First-principles data

| Compound | Functional | Remark | ΔE<sub>f</sub> [eV per atom] |
|---|---|---|---|
| a-Al<sub>24.9</sub>Si<sub>14.6</sub>O<sub>48.4</sub>N<sub>12.1</sub> | r2SCAN meta-GGA | a learned potential made the glass | -2.606 |
| amorphous As27Ga10Ge6S32.5Se24.5 | r2SCAN+D3 | a learned potential made the glass | -0.224 |